Calculated properties

K2ThSeS2 (space group C2/m), N on Se's site by r2SCAN+rVV10 with HSE06 band edges (remark: further charges may be stable) => N_unpaired (q = +2) 1, N_unpaired (q = +1) 0.00, N_unpaired (q = -1) 0.00
CuTiPSe5 (space group P-1), Mg on Cu's site, site 2i at 0.04 0.35 0.37 by r2SCAN+rVV10 with HSE06 band edges => N_unpaired (q = +1) 0.00, N_unpaired (q = 0) 1
CdInAsS (space group R3m), As vacancy by r2SCAN+rVV10 with HSE06 band edges (remark: further charges may be stable) => N_unpaired (q = +1) 0.00, N_unpaired (q = 0) 1, N_unpaired (q = -1) 0.00
YMgAlSe4 (yttrium magnesium aluminum selenide) (space group Imma, no. 74), Be(Al) by r2SCAN+rVV10 with HSE06 band edges => N_unpaired (q = +2) 1, N_unpaired (q = +1) 0.00, N_unpaired (q = 0) 1, N_unpaired (q = -1) 0.00
Hf7ZrO16 (space group P-1), Nb on Hf's site, site 2i at 0.33 0.09 0.97 by r2SCAN with HSE06 band edges => N_unpaired (q = +1) 0.00, N_unpaired (q = 0) 1, N_unpaired (q = -1) 2
AgIr(SO4)2 (space group C2/m), Sr on Ag's site by r2SCAN with HSE06 band edges (remark: further charges may be stable) => N_unpaired (q = +1) 0.00, N_unpaired (q = 0) 1
Al2SbAs (space group I-42d, no. 122), As(Al) by r2SCAN+rVV10 with HSE06 band edges => N_unpaired (q = +2) 0.00, N_unpaired (q = +1) 1, N_unpaired (q = 0) 0.00
Cs3ZnH5 (cesium zinc hydride) (space group I4/mcm, no. 140), Al(Zn) by r2SCAN with HSE06 band edges (remark: further charges may be stable) => N_unpaired (q = +1) 0.00, N_unpaired (q = 0) 1
NdBi2O4I (space group P4/mmm, no. 123), Pb(Bi) by r2SCAN with HSE06 band edges => N_unpaired (q = +1) 0.00, N_unpaired (q = 0) 1, N_unpaired (q = -1) 0.00
α-Si3N4, vanadium dopant on a Si site, crystallographic site 6c, frac. coords. [0.08, 0.51, 0] by r2SCAN with HSE06 band edges => N_unpaired (q = +1) 0.00, N_unpaired (q = 0) 1, N_unpaired (q = -1) 2, N_unpaired (q = -2) 3
Al2Si2O7 (space group C2/c, no. 15), P(Si) by r2SCAN with HSE06 band edges => N_unpaired (q = +1) 0.00, N_unpaired (q = 0) 1, N_unpaired (q = -1) 0.00
RbDyO2 (rubidium dysprosium oxide) (space group R-3m, no. 166), N(O) by r2SCAN with HSE06 band edges => N_unpaired (q = +2) 1, N_unpaired (q = +1) 2, N_unpaired (q = 0) 1, N_unpaired (q = -1) 0.00
TaI2Cl2 (space group Immm, no. 71), O(Cl) by r2SCAN+rVV10 with HSE06 band edges => N_unpaired (q = +1) 0.00, N_unpaired (q = 0) 1, N_unpaired (q = -1) 0.00
Zn2VN3 (space group Cmc21), O on N's site, site 8b at 0.15 0.18 0.39 by r2SCAN with HSE06 band edges (remark: further charges may be stable) => N_unpaired (q = +1) 0.00, N_unpaired (q = 0) 1
K2AgSbS4 (space group Pnn2, no. 34), v(Ag), site at 0 0 0.51, multiplicity 2, Wyckoff letter a by r2SCAN+rVV10 with HSE06 band edges (remark: further charges may be stable) => N_unpaired (q = 0) 1, N_unpaired (q = -1) 0.00
Sr2Al6O11 (space group Pnnm), O vacancy, site 8h at 0.15 0.95 0.16 by r2SCAN with HSE06 band edges (remark: further charges may be stable) => N_unpaired (q = +2) 0.00, N_unpaired (q = +1) 1, N_unpaired (q = 0) 0.00
MgCdSe2 (magnesium cadmium selenide) (space group R3m, no. 160), Li(Cd) by r2SCAN+rVV10 with HSE06 band edges (remark: further charges may be stable) => N_unpaired (q = 0) 1, N_unpaired (q = -1) 0.00
Ag6W3O8(TeO3)4 (space group C2/c, no. 15), Nb(W), 8f lattice site located at 0.16, 0.31, 0.34 by r2SCAN with HSE06 band edges (remark: further charges may be stable) => N_unpaired (q = 0) 1, N_unpaired (q = -1) 0.00
MgHf2O5 (magnesium hafnium oxide) (space group Cmcm, no. 63), v(O), 8f lattice site located at 0, 0.05, 0.11 by r2SCAN with HSE06 band edges (remark: further charges may be stable) => N_unpaired (q = +2) 0.00, N_unpaired (q = +1) 1, N_unpaired (q = 0) 0.00, N_unpaired (q = -1) 1, N_unpaired (q = -2) 2
Cu3POSe3 (space group Cm, no. 8), Cr(Cu), Wyckoff position 4b at (0.17, 0.28, 0.59) by r2SCAN with HSE06 band edges => N_unpaired (q = +1) 4, N_unpaired (q = 0) 5